Simulation summary

Within r²SCAN shifted to the HSE06 gap, Np2MgCa3N6 [C2/m] is found to have an index of refraction at 589 nm for light polarized 12° from the c-axis of 2.61, a b-axis refractive index at 589 nm of 2.79 and a n (λ = 589 nm, E at 28° to a) of 2.95.

Within r2SCAN, the (110) surface of MoGdO4Cl [C2/m] (Cl-terminated, with O beneath) is found to have a filled surface-state position with respect to the VB maximum of 0.24 eV and a mean of the two principal surface stresses (tension positive) of 0.2 N/m.

Co21Mn2B6 [Fm-3m] was studied in r2SCAN, where its normalized volume derivative of the magnetic moment, (V/M)(dM/dV) equals 1.41 and its bulk modulus under hydrostatic loading equals 203 GPa.

Within r2SCAN, CeNiSn [P63/mmc] is found to have a second-order elastic constant C11 of 133 GPa, a second-order elastic constant C12 of 86.7 GPa, a second-order elastic constant C13 of 56.0 GPa, a second-order elastic constant C33 of 66.9 GPa and a second-order elastic constant C44 of 44.2 GPa.

SrPdO3 [R-3c] was studied in r2SCAN, where its electron effective mass m* equals 1.50 m_e.

Within r2SCAN, InV2Ti2 [I4/mmm] is found to have an unscreened Drude plasma frequency ħω_p of 2.44 eV, a lowest of the three principal unscreened plasma energies of 0.54 eV, an energy of the lowest-lying plasmon of 14.33 eV, a total solar absorptance of an opaque surface of 45 %, a luminous transmittance of a 10 nm thick film of 19 % and a hyperbolic spectral bandwidth Δ(ħω) of 0.00 eV.

Sc2PtCu2 [Immm] was studied in r2SCAN, where its volume-normalised absorption cross-section of a small spherical particle in water over 400–700 nm equals 18 μm²/μm³ and its volume-normalised absorption cross-section of a small spherical particle in water over 700–1350 nm equals 5.4 μm²/μm³.

O_i in barytocalcite BaCaC2O6 was studied in HSE06 (remark: further charges may be stable), where its (0/2−) defect level above the top of the valence band equals 2.43 eV and its (0/2−) defect level below the bottom of the conduction band equals 4.29 eV.

Within r²SCAN+rVV10, C6H4Cl2O2S [P2_1/c] is found to have an E_hull of 354 meV atom⁻¹, a cohesive energy of the solid of 4.66 eV/atom and a crystallographic density Dx of 1.86 g/cm3.

Zn3(AsO4)2·4H2O [P-1] (at 300 K) was studied in r2SCAN, where its phonon frequency at 50% of cumulative κ_lat (grain size 100 nm) equals 55 cm⁻¹ and its phonon frequency at 90% of cumulative κ_lat (grain size 100 nm) equals 139 cm⁻¹.

Within r²SCAN+rVV10 shifted to the HSE06 gap, NpY3Cs4Te8 [R-3m] is found to have a calculated E_onset − Eg of 0.29 eV, a photon energy at which the direct absorption coefficient reaches 10 μm⁻¹ of 3.13 eV, a coefficient of direct absorption for 589 nm light of 2.6 per μm and a theoretical maximum power conversion efficiency of a 0.5 μm thick solar cell from direct absorption of 22.0 %.

Within r2SCAN, Cu17Ca2 [R-3m] is found to have an imaginary part of the interband dielectric function at 0.5 eV of 91, an imaginary part of the interband dielectric function at 0.75 eV of 47, an imaginary part of the interband dielectric function at 1 eV of 38, an imaginary part of the interband dielectric function at 1.25 eV of 16, an imaginary part of the interband dielectric function at 1.5 eV of 9.2 and an imaginary part of the interband dielectric function at 2 eV of 8.7.

Within HSE06, As_Te in K2Te3 [Pnma] (4c (0.38, 0.25, 0.19)) is found to have a (0/−) defect level above the top of the valence band of 0.95 eV and a (0/−) defect level below the bottom of the conduction band of 0.31 eV.

Ta_Mo in MoO3 [Pna2_1] was studied in r²SCAN with HSE06 band edges, where its full width at half maximum of the emission band at room temperature for electron capture at charge 0 equals 0.65 eV.

Zn6CuTi2 [Cmmm] was studied in r2SCAN, where its K0 equals 106 GPa.

Within r2SCAN, CaLaIrCu [Amm2] is found to have an EFG Vzz (Ca) of 1.49 ×10²¹ V/m², an asymmetry parameter η of the Ca EFG tensor of 0.53, an unsigned quadrupole coupling constant (QCC) of Ca of 1.47 MHz, a highest nuclear quadrupole resonance frequency of calcium of 0.305 MHz and an EFG Vzz (La) of -3.86 ×10²¹ V/m².

WPd2Au [R-3m] was studied in r2SCAN, where its real relative permittivity (n² − k²) at 633 nm equals -8.0 and its imaginary permittivity ε″ at 633 nm equals 21.

Within r2SCAN, Tm5Ge3C [P6_3/mcm] is found to have a (ρλ)_max (worst transport axis) of 61.6 ×10⁻¹⁶ Ω m².

NpLiCsSe3 [Cmcm] was studied in r²SCAN+rVV10 shifted to the HSE06 gap, where its refractive index along the a axis at 589 nm equals 2.80, its b-axis refractive index at 589 nm equals 2.31 and its refractive index at 589 nm for light polarized along c equals 2.69.

Within r2SCAN, Ni6ScSi6 [P6/mmm] is found to have a (ρλ)_max (worst transport axis) of 24.0 ×10⁻¹⁶ Ω m².

Zr2TiNi4As4 [Pm] was studied in r2SCAN, where its As 4s orbital occupancy per atom equals 1.6, its centroid of the occupied As 4s PDOS (EF = 0) equals -12.22 eV, its As 4p orbital occupancy per atom equals 3.8 and its centroid of the occupied As 4p PDOS (EF = 0) equals -4.43 eV.

Within r2SCAN, Sc4PtSe2S [P2/m] is found to have a density of states at the Fermi level of 0.56 per eV per atom.

Within r²SCAN+rVV10 with HSE06 band edges, S_As in InAs (defect formation energy minimized over growth conditions) (remark: further charges may be stable) is found to have an energy of defect formation with the Fermi level at the gap centre of -0.13 eV.

skutterudite Fe4CeP12 was studied in rVV10, where its aggregate shear modulus equals 125 GPa, its Young's modulus (isotropic average) equals 291 GPa, its Poisson's ratio (polycrystalline average) equals 0.163, its elastic constant C11 equals 321 GPa, its elastic constant C12 equals 55.4 GPa and its elastic constant C13 equals 55.4 GPa.